DFT results

With r²SCAN, we obtain for sanmartinite (zinc tungsten oxide) a calculated energy band gap of 3.3 eV.

Calculations on Zr on the Nb site in Nb1 O4 Sn1 (space group Cm, no. 8) with r2SCAN, against HSE06's band edges yield a donor level below the CBM of 0.81 eV, an acceptor energy level EA measured from the top of the valence band of 1.09 eV and a deepest defect transition level, from the nearer of the VBM and CBM of 0.81 eV.

Calculations on La1 N2 (space group C2/c, no. 15) with r²SCAN yield a ρ of 6.31 g/cm³, an energy above the lowest-energy combination of other phases of -21 meV/atom, a cohesive energy (E_coh) of 5.55 eV/atom and a DOS(EF) of 0.50 per eV per atom.

Calculations on Hf3 Mn1 Sc3 Se1 Te1 (space group P-6, no. 174) (ferromagnetic configuration) with BEEF-vdW yield a magnetization M of 0.1 μB per atom.